DFT results

[rev-vdW-DF2] Tl2SrXeS2 (P3m1): net magnetic moment μ = 0.0 μ_B/atom
[r2SCAN meta-GGA] RbLi3Br4 (I-42m): net magnetic moment μ = 0.0 μ_B/atom
[r2SCAN+rVV10] LiPb2Br5 (C2/c): net magnetic moment μ = 0.0 μ_B/atom
[r2SCAN+rVV10] NaIn3As2Te2 (Pmc21): net magnetic moment μ = 0.0 μ_B/atom